Computed values

InSbS₄ in Imma was studied in DFT-r2SCAN, where its phonon entropy at 50 K equals 19.2 J/(mol K), its phonon entropy at 100 K equals 57.0 J/(mol K), its phonon entropy at 200 K equals 127.8 J/(mol K), its phonon entropy at 298 K equals 180.0 J/(mol K), its phonon entropy at 600 K equals 279.6 J/(mol K) and its phonon entropy at 1000 K equals 355.2 J/(mol K). Within DFT-r2SCAN, LiH₂PO₃ in Pna2₁ is found to have a phonon entropy at 50 K of 8.4 J/(mol K), a phonon entropy at 100 K of 26.6 J/(mol K), a phonon entropy at 200 K of 62.3 J/(mol K), a phonon entropy at 298 K of 94.5 J/(mol K), a phonon entropy at 600 K of 171.5 J/(mol K) and a phonon entropy at 1000 K of 243.6 J/(mol K).